DFT results

| Formula | Method | Result |
|---|---|---|
| film of yttrium disilicide (103) [I41/amd] on ditellurium pentoxide (100) [P21] | r2SCAN+rVV10 | shortest distance across 1.64 Å; interface dipole -2.01 eV |
| film of diplatinum silicide (100) [I4/mmm] on rubidium iodide (100) [Fm-3m] | r2SCAN+rVV10 | shortest distance across 2.85 Å; interface dipole 2.10 eV |
| film of PtCoO2(01-12) [R-3m] on copper scandium oxide (10-10) [P63/mmc] | r2SCAN+rVV10 | shortest distance across 1.94 Å; interface dipole 0.660 eV |
| film of Sb2Te(0001) [P-3m1] on disilicon dinitride oxide (100) [Cmc21] | r2SCAN+rVV10 | shortest distance across 2.08 Å |
| film of cobalt(100) [Fm-3m] on Hf2N2S(01-11) [P-3m1] | r2SCAN+rVV10 | shortest distance across 2.00 Å; interface dipole 0.23 eV |
| film of silver(111) [Fm-3m] on ErNiSb(110) [F-43m] | r2SCAN+rVV10 | shortest distance across 2.64 Å; interface dipole 0.742 eV |
| film of LaNi2(110) [Fd-3m] on NaInSe2(01-12) [R-3m] | r2SCAN+rVV10 | shortest distance across 2.35 Å; interface dipole -2.05 eV |
| film of SiC2N4(111) [Pn-3m] on molybdenum ditelluride (0001) [P63/mmc] | r2SCAN+rVV10 | shortest distance across 2.67 Å |
| Pm-3m PrHg(110) on I4/mmm La2O2Te(103) | r2SCAN+rVV10 | shortest distance across 2.41 Å; interface dipole 0.872 eV |
| Cmcm ZrSi2(010) on R-3m BaTiF6(10-10) | r2SCAN+rVV10 | shortest distance across 2.14 Å |
| Fm-3m TiN(100) on Fm-3m NaH(100) | r2SCAN+rVV10 | shortest distance across 2.14 Å; interface dipole 1.48 eV |
| film of ZrNi3(10-10) [P63/mmc] on boron(10-11) [R-3m] | r2SCAN+rVV10 | shortest distance across 1.99 Å; interface dipole -0.68 eV |
| I-42d SiO2(100) on P-4m2 AlInAs2(100) [zincblende (110)] | r2SCAN+rVV10 | shortest distance across 1.73 Å |
| film of silica(100) [P41212] on lithium zinc nitride (110) [F-43m] | r2SCAN+rVV10 | shortest distance across 1.70 Å |
| film of ScPt3(100) [Pm-3m] on calcium sulfide (100) [Fm-3m], lattice match 2 | r2SCAN+rVV10 | shortest distance across 2.43 Å; interface dipole 2.06 eV |
| P63/mmc Ti3SiC2(0001) on P-3m1 CaMg2N2(0001) | r2SCAN+rVV10 | shortest distance across 2.00 Å; interface dipole 3.62 eV |
| Fm-3m Ir(100) on Pmmm KAuO2(010) | r2SCAN+rVV10 | shortest distance across 3.45 Å; interface dipole 2.81 eV |
| film of lutetium(10-10) [P63/mmc] on calcium oxide (100) [Fm-3m] | r2SCAN+rVV10 | shortest distance across 2.18 Å; interface dipole 2.89 eV |
| film of divanadium carbide (110) [Pbcn] on InGaP2(100) [P-4m2] [zincblende (110)] | r2SCAN+rVV10 | shortest distance across 2.36 Å; interface dipole -1.24 eV |
| film of cobalt(110) [Fm-3m] on boron nitride (110) [F-43m] | r2SCAN+rVV10 | shortest distance across 2.03 Å; interface dipole -1.02 eV |
| film of Zr5Si3(10-10) [P63/mcm] on calcium sulfide (100) [Fm-3m] | r2SCAN+rVV10 | shortest distance across 2.69 Å; interface dipole 1.62 eV |
| film of niobium triselenide (10-1) [P21/m] on lanthanum oxide (0001) [P-3m1] | r2SCAN+rVV10 | shortest distance across 2.63 Å; interface dipole -0.05 eV |
| film of aluminum antimonide (100) [F-43m] on zinc telluride (100) [F-43m], lattice match 2 | r2SCAN+rVV10 | shortest distance across 2.57 Å |
| film of Ti5Te4(110) [I4/m] on boron nitride (0001) [P63/mmc] | r2SCAN+rVV10 | shortest distance across 3.48 Å; interface dipole 0.306 eV |
| film of TaNi2(001) [I4/mmm] on magnesium oxide (100) [Fm-3m] | r2SCAN+rVV10 | shortest distance across 2.10 Å; interface dipole 2.38 eV |
| film of rhodium(110) [Fm-3m] on beryllium sulfide (110) [F-43m] | r2SCAN+rVV10 | shortest distance across 2.27 Å; interface dipole -0.46 eV |
| film of Y4C5(010) [Pbam] on CaMg2Bi2(0001) [P-3m1] | r2SCAN+rVV10 | shortest distance across 2.07 Å |
| Pm-3m RuAl(111) on P-3m1 SnS2(0001) | r2SCAN+rVV10 | shortest distance across 2.13 Å; interface dipole -0.455 eV |
| film of magnesium(10-11) [P63/mmc] on AlInAs2(100) [P-4m2] [zincblende (110)] | r2SCAN+rVV10 | shortest distance across 2.65 Å; interface dipole -0.640 eV |
| P4/mmm Sr2Nb5O9(001) on Pbcn Rh2S3(100) | r2SCAN+rVV10 | shortest distance across 2.61 Å; interface dipole -3.61 eV |
| film of gold(110) [Fm-3m] on As2SO6(001) [P21212] | r2SCAN+rVV10 | shortest distance across 2.44 Å; interface dipole 0.618 eV |
| film of scandium monoselenide (100) [Fm-3m] on zirconia(001) [P42/nmc] | r2SCAN+rVV10 | shortest distance across 1.99 Å; interface dipole -1.13 eV |